First-principles data

Calculations on Heusler InMnPd2 with r²SCAN yield a real permittivity ε′ at 633 nm of -4.7 and an imaginary permittivity ε″ at 633 nm of 7.1.

Calculations on a-Si0.79Zr0.16Al0.05O0.87N0.74 with r2SCAN+rVV10 (remark: a learned potential made the glass) yield a Cahill-Pohl minimum thermal conductivity at 300 K of 1.3 W/mK, a Cahill minimum lattice thermal conductivity κ_min at high temperature of 1.7 W/mK, a compressional wave velocity of 7.65 km/s and a transverse sound velocity vt of 4.38 km/s.